Calculated properties

Within r2SCAN meta-GGA, TiWAs4 (C2/m) is found to have an E_form of -0.43 eV atom⁻¹.
Within r²SCAN+U, AuCoO4Rb2 (No. 38) is found to have a net spin moment of 0.00 Bohr magnetons per atom.
crystalline Nb3TaN4 on amorphous ZrO2 with 4.5 O/nm² between them was studied in r²SCAN with HSE06 band edges (remark: a learned potential made the glass; doubtful), where its Schottky barrier height for holes equals 3.393 eV.
Within r2SCAN meta-GGA, GeRu2 (No. 71) is found to have a density of states within about 0.4 eV of the Fermi energy of 0.923 states/eV per atom and a maximum phonon frequency at Γ (simulation cell) of 272.3 1/cm.
a-Al0.63Hf0.25Si0.12O0.842N0.562 was studied in r²SCAN+rVV10 (remark: a learned potential made the glass), where its volumetric mass density equals 5.130 g/cm3, its elastic modulus (E) equals 169.650 GPa, its mean number of nearest neighbours around a cation equals 4.659, its mean bond distance equals 1.916 Å and its energy of formation equals -2.490 eV atom⁻¹.
Within r²SCAN+rVV10, C15H11BrO2S (No. 2) is found to have a ∂Eg/∂p of -40.2 meV/GPa, a calculated volume deformation potential of the band gap aV of 0.46 eV and a B of 11.4 GPa.
In2Ni8P (No. 123) was studied in r2SCAN meta-GGA, where its abs. cross section per particle volume (small sphere in water, 400–700 nm) equals 21 μm²/μm³ and its abs. cross section per particle volume (small sphere in water, 700–1350 nm) equals 3.7 μm²/μm³.
B3V2 (No. 63) was studied in r2SCAN meta-GGA, where its V 3d orbital occupancy per atom equals 3.9, its occupied V 3d band center relative to the Fermi level equals -3.01 eV, its B 2p orbital occupancy per atom equals 2.6 and its occupied B 2p band center relative to the Fermi level equals -5.69 eV.